Computed values

r²SCAN predicts that Pb2ZrTiO6 (Pm) has an energy above hull of 30 meV/atom, a cohesive energy of 5.92 eV/atom, a density of 7.85 g/cm³ and a formation energy with spin-orbit coupling of -2.551 eV/atom.

r2SCAN+U+rVV10 gives RbFeBr4 (No. 11) an energy above hull of 24 meV/atom and a density of 3.45 g/cm³.

r²SCAN predicts that La2Th2S7 (No. 44) has an energy above hull of 57 meV/atom, a cohesive energy of 6.05 eV/atom, a density of 6.09 g/cm³ and a formation energy with spin-orbit coupling of -2.377 eV/atom.

r2SCAN+U+rVV10 gives NaInTiCl6 (No. 149) an energy above hull of 101 meV/atom and a density of 2.71 g/cm³.

r2SCAN+rVV10 gives KTbHgBr6 (P-31c) (remark: 4f levels left out) an energy above hull of 48 meV/atom, a density of 4.67 g/cm³ and a formation energy with spin-orbit coupling of -1.542 eV/atom.

r2SCAN+U predicts that Tl3Mn2VF9 (No. 164) has an energy above hull of 1 meV/atom, a density of 6.93 g/cm³ and a formation energy with spin-orbit coupling of -2.549 eV/atom.

r2SCAN+rVV10 gives C11H16N3O8P (No. 2) an energy above hull of 517 meV/atom, a cohesive energy of 4.44 eV/atom and a density of 1.59 g/cm³.

r2SCAN+rVV10 predicts that CuTa2F12 (P-1) has an energy above hull of 0.0 meV/atom, a cohesive energy of 5.28 eV/atom, a density of 5.54 g/cm³ and a formation energy with spin-orbit coupling of -3.177 eV/atom.

r2SCAN+rVV10 predicts that C10H10O2S2 (No. 15) has an energy above hull of 240 meV/atom, a cohesive energy of 4.79 eV/atom and a density of 1.55 g/cm³.

r2SCAN+rVV10 gives MgInGaSe4 (I-4) an energy above hull of 6 meV/atom, a cohesive energy of 3.53 eV/atom and a density of 4.72 g/cm³.

r2SCAN+U+rVV10 gives V2BrCl3 (No. 12) an energy above hull of 7 meV/atom and a density of 3.49 g/cm³.

r²SCAN predicts that Zn2SnGeAs4 (No. 82) has an energy above hull of 6 meV/atom, a cohesive energy of 2.93 eV/atom, a density of 5.40 g/cm³ and a formation energy with spin-orbit coupling of -0.238 eV/atom.

r²SCAN gives Li3IrF7 (No. 8) an energy above hull of 67 meV/atom, a cohesive energy of 4.11 eV/atom, a density of 4.26 g/cm³, a formation energy with spin-orbit coupling of -2.496 eV/atom and a cohesive energy with spin-orbit coupling of 4.07 eV/atom.

r²SCAN predicts that YAcO2S (No. 99) has an energy above hull of 42 meV/atom, a cohesive energy of 6.68 eV/atom, a density of 5.87 g/cm³ and a formation energy with spin-orbit coupling of -3.420 eV/atom.

r²SCAN predicts that ZnNbF6 (P312) has an energy above hull of 29 meV/atom, a cohesive energy of 4.63 eV/atom and a density of 4.36 g/cm³.

r²SCAN predicts that SrCu2TiS4 (I222) has an energy above hull of 81 meV/atom, a cohesive energy of 4.49 eV/atom and a density of 3.82 g/cm³.

r²SCAN predicts that CsRbMgF4 (No. 107) has an energy above hull of 9 meV/atom, a cohesive energy of 4.30 eV/atom and a density of 4.34 g/cm³.

r²SCAN predicts that beta-ZnP2 has an energy above hull of 0.0 meV/atom, a cohesive energy of 3.08 eV/atom and a density of 3.59 g/cm³. Experimentally, it has a density of 3.55 g/cm³ (β, monoclinic).

r²SCAN gives InGaN2 (No. 26) an energy above hull of 33 meV/atom, a cohesive energy of 4.05 eV/atom and a density of 6.61 g/cm³.

r2SCAN+U+rVV10 gives Fe2SbCl8 (No. 12) an energy above hull of 129 meV/atom, a density of 2.92 g/cm³ and a formation energy with spin-orbit coupling of -0.951 eV/atom.

r2SCAN+rVV10 gives Ra2HgSb2 (Ibam) an energy above hull of 0.0 meV/atom, a cohesive energy of 2.86 eV/atom, a density of 7.39 g/cm³ and a formation energy with spin-orbit coupling of -0.934 eV/atom.

r²SCAN predicts that AgBiF5 (No. 15) has an energy above hull of 124 meV/atom, a cohesive energy of 3.30 eV/atom, a density of 5.41 g/cm³ and a formation energy with spin-orbit coupling of -1.855 eV/atom.

r2SCAN+rVV10 predicts that Na2PmYTe4 (No. 10) (remark: 4f levels left out) has an energy above hull of 2 meV/atom, a density of 5.16 g/cm³ and a formation energy with spin-orbit coupling of -1.564 eV/atom.

r2SCAN+U predicts that Li3Mn4PaO12 (Im-3) has an energy above hull of 91 meV/atom, a density of 5.87 g/cm³ and a formation energy with spin-orbit coupling of -2.304 eV/atom.

r2SCAN+U predicts that Mn2NbV3(PO4)6 (No. 1) has an energy above hull of 15 meV/atom and a density of 3.40 g/cm³.

r²SCAN predicts that Ba3Lu2WO9 (P-3m1) has an energy above hull of 0.0 meV/atom, a cohesive energy of 6.51 eV/atom, a density of 8.05 g/cm³ and a formation energy with spin-orbit coupling of -3.285 eV/atom.

r²SCAN gives Na4IrO5 (No. 79) an energy above hull of 75 meV/atom, a cohesive energy of 3.96 eV/atom, a density of 4.93 g/cm³ and a formation energy with spin-orbit coupling of -1.404 eV/atom.

r2SCAN+U+rVV10 predicts that RbMnPuBr6 (No. 163) has an energy above hull of 49 meV/atom, a density of 4.39 g/cm³ and a formation energy with spin-orbit coupling of -1.688 eV/atom.

r²SCAN gives Rb2AuF6 (No. 12) an energy above hull of 0.0 meV/atom, a cohesive energy of 3.20 eV/atom, a density of 5.32 g/cm³ and a formation energy with spin-orbit coupling of -2.090 eV/atom.

r2SCAN+rVV10 predicts that C12H12Br2MnN4O2 (No. 15) has an energy above hull of 320 meV/atom, a cohesive energy of 4.76 eV/atom and a density of 2.11 g/cm³.

r2SCAN+rVV10 predicts that CdBr2·2H2O (No. 12) has an energy above hull of 21 meV/atom, a cohesive energy of 3.19 eV/atom and a density of 3.71 g/cm³.

r2SCAN+rVV10 predicts that Ag3SbTe3 (No. 148) has an energy above hull of 36 meV/atom, a cohesive energy of 2.89 eV/atom, a density of 7.24 g/cm³ and a formation energy with spin-orbit coupling of -0.053 eV/atom.